DFT results

r2SCAN meta-GGA predicts that Ca3PdP2 in No. 62 has an elastic constant C11 of 116 GPa, an elastic constant C12 of 36.8 GPa, an elastic constant C13 of 39.7 GPa, an elastic constant C22 of 127 GPa, an elastic constant C23 of 36.8 GPa and an elastic constant C33 of 67.7 GPa. r2SCAN meta-GGA predicts that Y3RhPt2Zn3 in No. 189 has an elastic constant C11 of 148 GPa, an elastic constant C12 of 86.0 GPa, an elastic constant C13 of 94.1 GPa, an elastic constant C33 of 141 GPa and an elastic constant C44 of 42.4 GPa. r2SCAN+rVV10 gives SrGeAs2 in No. 122 (remark: elastically unstable) an elastic constant C11 of 110 GPa, an elastic constant C12 of 46.3 GPa, an elastic constant C13 of 30.5 GPa, an elastic constant C33 of 43.4 GPa, an elastic constant C44 of 14.8 GPa and an elastic constant C66 of -5.5 GPa. r2SCAN meta-GGA predicts that Sc2Ir2Ga3 in No. 12 has an elastic constant C11 of 183 GPa, an elastic constant C12 of 108 GPa, an elastic constant C13 of 86.4 GPa, an elastic constant C22 of 245 GPa, an elastic constant C23 of 117 GPa and an elastic constant C33 of 185 GPa.